DFT results

derived from ABINIT (r2SCAN) and from the RPA on formation and cohesion (on r2SCAN's orbitals) run on Hf1 Ir6 Ta1 (space group Fm-3m, no. 225) finished: abs(ΔE_f(RPA) − ΔE_f(DFT)) = 0.03 eV per atom
derived from VASP (r2SCAN) and from the RPA on formation and cohesion (on r2SCAN's orbitals) run on Bi2 Na1 Tl1 (space group P4/mmm, no. 123) finished: abs(ΔE_f(RPA) − ΔE_f(DFT)) = 0.008 eV per atom